Within r2SCAN, Au₃Ga₂Sn in Pmma, no. 51 is found to have an atomic volume of 20.5 Å3/atom.
VCr2CoAs3 in C2/m was studied in r2SCAN+rVV10, where its largest site-resolved magnetic moment equals 2.99 μ_B, its volume magnetization μ0M equals 0.54 T and its magnitude of the spin polarization at the Fermi level equals 85 %.
Within r2SCAN + spin-orbit coupling, positive charge carriers (holes) in K₂SrBe₂F₈ in R-3m, no. 166 (remark: The holes are so heavy that they may hop rather than move in bands, which the calculation assumes) is found to have a thermopower at 900 K for a doping level of 1e+18 cm⁻³ of 936 μV/K, a thermopower at 900 K for a doping level of 1e+19 cm⁻³ of 738 μV/K, a thermopower at 900 K for a doping level of 1e+20 cm⁻³ of 539 μV/K and a thermopower at 900 K for a doping level of 1e+21 cm⁻³ of 342 μV/K.
Within r2SCAN, Ca3Al2N4 in C2/c (at 300 K) is found to have an a-axis lattice thermal conductivity of a single 100 nm grain of 3.7 W/m·K, an intragranular κ_lat along the b axis (grain size 100 nm) of 4.0 W/m·K and a c-axis κph within one 100 nm crystallite of 4.3 W/m·K.